Calculated properties

YScIn2N4 in P-42m by RS-DDH => calculated energy band gap 1.9 eV
C18H14N2O2S2 in P21/c by r2SCAN with spin–orbit coupling => SOC-induced valence-band spin splitting 0.00 meV, valence-band spin-splitting strength α_v 0.00 eV Å, CB spin splitting 0.00 meV, linear spin-splitting coefficient of the conduction band 0.00 eV Å
Sr3Ga3Ge2 in Cmcm by r²SCAN => perceptual lightness L* 74, color coordinate a* 2, b* -1, colour coordinate C* (CIELAB) 2
Ba2TiNbS6 in R-3m by r²SCAN => electron band mass 0.54 m_e
Y8C3NSe3 in R-3m by r²SCAN => V_zz(C) 0.36 ×10²¹ V/m², η_Q(C) 0.50, V_zz(N) 0.08 ×10²¹ V/m², η_Q(N) 0.00, absolute value of the nuclear quadrupole coupling constant of nitrogen 0.042 MHz, position of the highest-frequency peak in the nitrogen NQR spectrum 0.031 MHz
Pt6Al8Si in R-3 by MACE-MPA-0 (machine-learned potential) => stiffness matrix element C44 78.53 GPa, Poisson's ratio ν_H in the Hill approximation 0.316, v_L (polycrystal) 5.094 km/s, shear sound speed (polycrystalline) 2.642 km/s, elastic-constant Debye temperature T_D 349.4 K
K2CdTe2 in Ibam by r2SCAN+rVV10 => shortest Cd–Te bond length 2.86 Å, shortest K–Te bond length 3.49 Å
carbon (C) in Fd-3m, Al–O complex (Al_C–O_C) by r²SCAN => relative energy of the most stable configuration found at 2.52 Å separation (q = +1, closest pair set to zero) 3.34 eV, relative energy of the most stable configuration found at 2.95 Å separation (q = +1, closest pair set to zero) 3.02 eV, relative energy of the most stable configuration found at 3.56 Å separation (q = +1, closest pair set to zero) 3.79 eV
HHgCl3 in P-1 by HSE06+D3 (remark: without LO-TO splitting) => ω_max(Γ) 2805 cm-1
WRh2Zn in P4/mmm by r²SCAN => ratio of absorption cross-section to particle volume for a small sphere suspended in water at wavelengths of 400 to 700 nm 11 μm²/μm³, ratio of absorption cross-section to particle volume for a small sphere suspended in water at wavelengths of 700 to 1350 nm 4.7 μm²/μm³
potassium monophosphide (KP) in P212121 by r2SCAN and r2SCAN+rVV10 => static dielectric constant κ 9
Mn6N in P-31m, +1.6% isotropic strain within the (0001) plane by PBEsol+DMFT => maximum dynamically screened moment of a d shell in the paramagnetic state 0.630 μB, maximum short-time (τ = 0) d-shell moment 2.192 μB, mass enhancement factor 1.836
CoPtGe2 in Pmc21 by r²SCAN => Ge 4p orbital occupancy per atom 2.7, band center ε_4p − E_F of occupied Ge states -4.15 eV
amorphous Al56Ca23La21 oxide by r2SCAN+rVV10 (remark: a learned potential made the glass) => density ρ 3.843 g/cm^3, E-modulus 91.296 GPa, avg. CN of cations 5.068, average bond length 2.139 Å, ΔE_form -3.369 eV per atom
AgHgI2 in P-1 by r2SCAN+rVV10 => closest Hg–Hg contact distance 2.59 Å, shortest Hg–I bond length 2.71 Å, shortest Ag–I bond length 2.84 Å
P4mm BaTiO3(110) on Pnma LaGaO3(100) by r2SCAN+rVV10 with HSE06 band edges => valence band offset (BaTiO3 relative to LaGaO3) 0.17 eV, conduction band offset (BaTiO3 relative to LaGaO3) -2.05 eV
Cr3Ir in Pm-3n by r²SCAN => mean atoms-in-molecules (AIM) basin volume for Cr 10.6 Å^3, mean atoms-in-molecules (AIM) basin volume for Ir 20.6 Å^3
C18H15CrNO3 in P-1, substitutional F on the O site, Wyckoff 2i, x = 0.41, y = 0.1, z = 0.03, at equilibrium with the decomposition phases by r2SCAN+rVV10 with HSE06 band edges => defect formation energy with E_F halfway between the VBM and CBM 3.77 eV
niobium oxide phosphate (NbPO5) in P4/nmm by r²SCAN (remark: without LO-TO splitting) => ω_max(Γ) 1177 cm-1
PdPaI6 in C2/m by r2SCAN+rVV10 => formation energy relative to the convex hull 37 meV per atom, E_coh per atom 3.30 eV per atom, density ρ 5.91 g/cm^3, spin-orbit-corrected formation energy per atom -0.794 eV per atom
a-Al2O3, substitutional In on the Al site, mean of the individual site values by HSE (remark: this method missed its lab check; a learned potential made the glass; often inside a band) => -1 → -2 charge transition level above the valence band top, atoms fixed in the relaxed structure of charge state -1 5.93 eV, vertical charge transition level below the CBM, charge -1 to -2 -0.44 eV
MnFe4Ga in P-3m1, (11-20) facet by r²SCAN => vacuum work function 4.5 eV
Na2Sc2TiS6 in C2/m by r²SCAN => volume per atom 21 Å3/atom
ScHfIrPt in F-43m by r²SCAN => Fermi-level density of states g(E_F) in the presence of SOC 0.67 per eV per atom, cohesive energy with SOC 6.46 eV per atom
Ba2AuN in R-3m by B1WC => calculated energy band gap 1.2 eV
Sn4SbAsTe2 in P2/m by r2SCAN+rVV10 => N(E_F) 0.56 per eV per atom
orthorhombic potassium tetrathioantimonate, T = 300 K by r2SCAN+rVV10 => median phonon mean free path for heat conduction 1.5 nm, median group velocity of heat-carrying phonons 1.4 km/s, median phonon lifetime (heat-carrying modes) 1.2 ps
rocksalt titanium monocarbide in Fm-3m, (100) facet by the study of adsorption in HSE06 (starting from r2SCAN's structures) => HSE06 adsorption energy of O 0.283 eV
Ba2Ni2Ge2N in C2/m by r²SCAN => perceptual lightness L* 73, color coordinate a* 2, b* 5, colour coordinate C* (CIELAB) 5
film of face-centered cubic Ag(111) on fcc Pt(111), fit 2 by r2SCAN+rVV10 => ideal work of separation 3.40 J/m^2, shortest interfacial contact distance 2.84 Å, work function of Ag minus that of Pt -1.17 eV
Y4CuS3 in Cmmm by r²SCAN => V_zz(Cu) -3.68 ×10²¹ V/m², η_Q(Cu) 0.86, absolute value of the nuclear quadrupole coupling constant of copper 19.6 MHz, position of the highest-frequency peak in the copper NQR spectrum 10.9 MHz
Sr3MgH8 in P63mc by r2SCAN with spin–orbit coupling => SOC-induced valence-band spin splitting 0.00 meV, CB spin splitting 0.00 meV